formula	space group	functional	theoretical offset of the absorption onset above the band gap [eV]	direct-transition absorption onset at α = 10 × 10⁴ cm⁻¹ [eV]	direct-transition absorption coefficient α(589 nm) [per μm]	photovoltaic efficiency limit of a 0.5 μm film from direct optical transitions [%]
Cs2IrCl4F2	C2/m	r²SCAN+rVV10 shifted to the HSE06 gap	0.09	1.80	4.6	14.1
TlCuSbBr₆	C2, no. 5	r²SCAN+rVV10 shifted to the HSE06 gap	0.05	1.73	4.9	31.9
C10H10O3	P-1	r²SCAN+rVV10 shifted to the HSE06 gap	0.16	3.26	0.00	2.6
CuScSe2	C2/m	r²SCAN shifted to the HSE06 gap	0.12	2.30	4.2	29.0
Bi₂IrS₄Br	C2/m, no. 12	r²SCAN+rVV10 shifted to the HSE06 gap	0.79	2.48	0.00	10.2
Bi₂CrO₆	Aea2, no. 41	r²SCAN shifted to the HSE06 gap	0.14	2.92	0.00	7.8
Sr₂MgBiSb	Cmc2₁, no. 36	r²SCAN+rVV10 shifted to the HSE06 gap	0.31	2.25	5.4	23.5
Sr₂LaCu₃O₆	P4/mmm, no. 123	r²SCAN shifted to the HSE06 gap	0.55	3.48	0.00	4.3